Simulation summary

CoAl3Te [P4/nmm] by r2SCAN+rVV10 → magnetic moment 0.00 μB per formula unit
ZrVNb2 [Imm2] by DFT-r2SCAN (remark: another spin order may be lower) → magnetic moment 2.57 μB per formula unit
ScAu2In [Fm-3m] by DFT-PBE → magnetic moment 0.00 μB per formula unit
Ca2NiCu2 [Cmcm] by DFT-r2SCAN → magnetic moment 0.00 μB per formula unit
La2H4Se [R-3m] by DFT-r2SCAN → magnetic moment 0.00 μB per formula unit
Li2TaH5 [R-3m] by DFT-r2SCAN → magnetic moment 0.00 μB per formula unit
W2Ni3Si [R-3m] by DFT-r2SCAN → magnetic moment 1.28 μB per formula unit
Ta3Ru4Cu [Pmmm] by revTPSS → magnetic moment 0.00 μB per formula unit
Mn2PtPd [Pmmm] by DFT-PBE (remark: not the ground state) → magnetic moment 8.87 μB per formula unit
La4Ni [I4/m] by DFT-r2SCAN → magnetic moment 0.00 μB per formula unit
RbMnAs [P4/nmm] by r2SCAN+rVV10 → magnetic moment 0.00 μB per formula unit
K2BaMnBr6 [P2_1/c] by r2SCAN+U+rVV10 → magnetic moment 5.0 μB per formula unit
Cd5Te4S [R3m] by HSE06+D3 → magnetic moment 0.00 μB per formula unit
Pd2P [P-62m] by DFT-r2SCAN → magnetic moment 0.00 μB per formula unit
zircon-type YbVO4 by PBE+D3 → magnetic moment 1.00 μB per formula unit
MgBeS2 [I-42d] by r2SCAN+rVV10 → magnetic moment 0.00 μB per formula unit